Calculated properties

CuP (Pbca), (100) face by r2SCAN meta-GGA => work function 4.50 eV
Ga<sub>2</sub>AlAsTe<sub>2</sub>Se (Cm) by r2SCAN+rVV10 => magnetic moment 0.00 μB/atom